Compound	Symmetry	Case	Theory	Remark	Result
TlSrCdBr5	C2/c	-	r2SCAN+rVV10	-	band centre from the valence band top (filled shells, Br 4p) -1.17 eV
Fe4GaTi5	P4/mmm, tetragonal	-	DFT (r2SCAN)	-	unscreened plasma energy of free electrons 3.73 eV; least unscreened plasma energy over polarisations 2.32 eV; lowest plasmon 15.53 eV; sunlight absorbed by an opaque piece 44 %; daylight through a 10 nm film 23 %; width of hyperbolic range 0.00 eV
AsVZr	I4/mmm, tetragonal	-	DFT (r2SCAN)	-	electrons per atom (filled shells, Zr 4d) 3.3; band centre from the Fermi level (filled shells, Zr 4d) -2.65 eV; electrons per atom (filled shells, V 3d) 4.0; band centre from the Fermi level (filled shells, V 3d) -1.93 eV; electrons per atom (filled shells, As 4s) 1.5; band centre from the Fermi level (filled shells, As 4s) -12.45 eV
C7H7Cl2NO2S	P-1, triclinic	-	r2SCAN+rVV10 shifted to the HSE06 gap	-	refractive index at 589 nm (at 33° from b) 1.58; refractive index at 589 nm (at 39° from a) 1.83; refractive index at 589 nm (at 54° from c) 1.97
CuInMg2Se4	P1, triclinic	P1 ordered phase, 50% dissimilar pairs	MACE-MPA-0 (machine-learned potential)	-	energy of formation -0.8 eV per atom
Pd5Sb2Se2	C2/m, monoclinic	-	DFT (r2SCAN)	-	reflectance (450 nm) 56 %; reflectance (550 nm) 62 %; reflectance (633 nm) 64 %; reflectance (650 nm) 65 %
BiMg3	Pm-3m, cubic	-	DFT (r2SCAN)	-	states at the Fermi level 0.37 per eV per atom
K3NaO8W2	C2/c, monoclinic	-	DFT (r2SCAN)	-	elastic constant (C44) 16.0 GPa; elastic constant (C55) 12.6 GPa; elastic constant (C66) 19.4 GPa; elastic constant (C15) -3.1 GPa; elastic constant (C25) -4.5 GPa; elastic constant (C35) -5.4 GPa
AlFeO5P	P2_1/c, monoclinic	-	r2SCAN+U	-	volume 13 Å³ per atom
S2Sc3Se	Immm, orthorhombic	-	DFT (r2SCAN)	-	least plasma energy over polarisations 3.78 eV; ratio of the second-greatest to the greatest of the three principal plasma energies 0.88; share of sunlight that a flat surface absorbs 32 %; transmittance of daylight through a film 200 nm thick 0.00 %; plasmonic quality −ε1/ε2 at 555 nm 1.27; reflectance at 555 nm 57 %
fluorite calcium fluoride	-	complex of the Ca vacancy and the Ca vacancy (VCa–VCa)	PBE0	v_Ca–v_Ca(-3) may not be converged	binding energy (positive if they attract) (v_Ca(-2) + v_Ca(-1) → v_Ca–v_Ca(-3)) -0.42 eV
hexagonal lanthanum oxide	P-3m1, trigonal	complex of an O self-interstitial and La-site Hf (O_i–Hf_La)	hybrid DFT (HSE06)	-	net spin moment (charge +2) 1 μB; net spin moment (charge +1) 0 μB; net spin moment (charge -1) 0 μB
Ag3BaMg	P6_3/mmc, hexagonal	-	DFT (r2SCAN)	-	unscreened plasma energy of free electrons 4.61 eV; least unscreened plasma energy over polarisations 4.36 eV; lowest plasmon 7.67 eV; plasmonic quality −ε1/ε2 at 633 nm 0.86; sunlight absorbed by an opaque piece 31 %; daylight through a 10 nm film 34 %
MgH2(110)/LuNiSb(110) heterojunction	-	-	r2SCAN+rVV10 with HSE06 band edges	-	valence offset (film less substrate) -3.62 eV; conduction offset (film less substrate) 0.92 eV
Ni14RhCu	Amm2	-	DFT (r2SCAN)	-	electrons per atom (filled shells, Ni 3d) 8.8; band centre from the Fermi level (filled shells, Ni 3d) -2.29 eV; electrons per atom (filled shells, Rh 4d) 8.4; band centre from the Fermi level (filled shells, Rh 4d) -3.25 eV; electrons per atom (filled shells, Cu 3d) 9.7; band centre from the Fermi level (filled shells, Cu 3d) -3.13 eV
Si2Tc2Th	I4/mmm, tetragonal	-	DFT (r2SCAN)	-	wavelength (dip in reflectance) 570 nm; reflectance (dip in reflectance) 38 %
Ga2InLa	P4/mmm, tetragonal	-	DFT (r2SCAN)	-	field gradient Vzz (La) -4.04 ×10²¹ V/m²; field gradient's asymmetry (La) 0.00; quadrupole coupling size (La) 20.1 MHz; highest NQR line (La) 4.32 MHz; field gradient Vzz (In) 10.5 ×10²¹ V/m²; field gradient's asymmetry (In) 0.00
FeGa2MnNi4	P4/mmm, tetragonal	-	HSEsol	-	density of states within about 0.4 eV of the Fermi level 0.199 states/eV per atom; spin polarisation near the Fermi level 31.61 %; largest spin moment on one atom 3.894 μB
CdPt4Sc	F-43m, cubic	-	DFT-PBEsol	-	energy of formation -0.7 eV per atom
ScSbSe3	P21/m	-	r2SCAN+rVV10	-	bulk modulus 33 GPa
MoZn5Zr6	Cmmm, orthorhombic	-	DFT (r2SCAN)	-	absorption of a small sphere in water (400 to 700 nm) 11 μm²/μm³; absorption of a small sphere in water (700 to 1350 nm) 4.4 μm²/μm³
rubidium orthosilicate	P-1, triclinic	-	r2SCAN shifted to the HSE06 gap	-	refractive index at long wavelengths 1.62; electronic permittivity 2.63; refractive index at 589 nm 1.64; birefringence at long wavelengths 0.008; birefringence at 589 nm 0.008; Abbe number 47
SmOs2	P63/mmc	-	DFT (r2SCAN)	4f levels left out	calculated band gap with spin-orbit coupling 0.00 eV
K2LiO24P3Ta6	P1, triclinic	-	DFT (r2SCAN)	-	electrons per atom (filled shells, K 3p) 6.0; band centre from the valence band top (filled shells, K 3p) -11.87 eV; electrons per atom (filled shells, Ta 5d) 2.3; band centre from the valence band top (filled shells, Ta 5d) -3.70 eV; electrons per atom (filled shells, P 3p) 1.0; band centre from the valence band top (filled shells, P 3p) -5.32 eV